Calculated properties

We ran r²SCAN on thulium ruthenium silicide (TmRu2Si2) [I4/mmm, #139] and found that its unit cell volume is 162.1 Å³ and its number of atoms in the cell is 10.

When Ti2Ta3C3Br [P-3m1, #164] is calculated with r²SCAN, the unit cell volume is 251.5 Å³ and the number of formula units Z is 2.

We ran r2SCAN+rVV10 on ZrTeSeS [P21/m] and found that its unit cell volume (8 atoms) is 196.3 Å³.

When copper aluminum sulfide (CuAlS2) [R-3m, #166] is calculated with HSE, the unit cell volume (hexagonal axes) is 223.4 Å³ and the number of formula units Z is 3.

When silver gold telluride (AgAuTe) [C222, #21] is calculated with r2SCAN+rVV10, the unit cell volume (Z = 4) is 304.1 Å³.

When platinum tin oxide (PtSn3O5) [P2/c, #13] is calculated with r2SCAN+rVV10, the unit cell volume (72 atoms) is 938.9 Å³ and the volume per atom is 13.04 Å³.

We ran GGA-PBE on ordered LiGa0.5Al0.5O2 [C2221, #20] and found that its unit cell volume is 357.2 Å³ and its number of atoms in the cell is 32.

When ScO2 [P-1] is calculated with HSE, the unit cell volume is 99.11 Å³ and the number of formula units Z is 3.

We ran MACE-MPA-0 (machine-learned potential) on intermetallic Co3Au3In2 [Pm, #6] and found that its unit cell volume is 129.6 Å³, its number of atoms in the cell is 8 and its volume per atom is 16.20 Å³.

When lutetium nickel silicide (Lu2Ni12Si5) [R-3m, #166] is calculated with r²SCAN, the unit cell volume (hexagonal axes, Z = 3) is 697.1 Å³.

We ran r²SCAN on intermetallic Sc6Fe2Au [Immm, #71] and found that its unit cell volume is 719.3 Å³ and its number of atoms in the cell is 36.

We ran MACE-MPA-0 (machine-learned potential) on magnesium mercury oxide (Mg5Hg2O7) [R-3m, #166] and found that its unit cell volume (hexagonal axes) is 464.7 Å³ and its number of atoms in the cell is 42.

We ran GGA-PBE on ordered Hf0.5Ti0.5O2 [Pmmn, #59] and found that its unit cell volume (12 atoms) is 129.7 Å³ and its volume per atom is 10.81 Å³.

We ran OFR2 on intermetallic Ca2Rh2Zn [Immm, #71] and found that its unit cell volume is 197.8 Å³, its number of atoms in the cell is 10 and its volume per atom is 19.78 Å³.

We ran revPBE on Ruddlesden–Popper Sr3V2O7 [I4/mmm] and found that its unit cell volume (24 atoms) is 308.7 Å³ and its volume per atom is 12.86 Å³.

When SC16 GaAs is calculated with PET-OMat-S (machine-learned potential), the unit cell volume is 351.0 Å³, the number of atoms in the cell is 16 and the volume per atom is 21.94 Å³.

When cesium lead bromide (CsPbBr3) [I4/mcm, #140] is calculated with GGA-PBE, the unit cell volume is 841.5 Å³, the number of atoms in the cell is 20 and the volume per atom is 42.08 Å³.

When manganese tin oxide (MnSnO4) [P21/c, #14] is calculated with r2SCAN+rVV10, the unit cell volume (Z = 2) is 126.4 Å³.

When titanium niobium aluminum carbide (TiNb3Al2C2) [P3m1, #156] is calculated with r²SCAN, the unit cell volume is 114.8 Å³ and the number of atoms in the cell is 8.

When thorium boride (ThB6) [Pm-3m, #221] is calculated with r2SCAN+D4, the unit cell volume (Z = 1) is 68.75 Å³.

When yttrium phosphide (Y4P3) [R-3m, #166] is calculated with optB86b-vdW, the unit cell volume (hexagonal axes, 21 atoms) is 515.8 Å³ and the volume per atom is 24.56 Å³.

When CsGaSe2 [C2] is calculated with r²SCAN, the unit cell volume (Z = 4) is 626.9 Å³.

When Ba2AmTeO6 [R-3, #148] is calculated with r²SCAN, the unit cell volume (hexagonal axes) is 972.6 Å³ and the number of atoms in the cell is 60.

When zirconium palladium phosphide (ZrPd2P2) [P-3m1, #164] is calculated with GGA-PBEsol, the unit cell volume is 80.65 Å³ and the number of formula units Z is 1.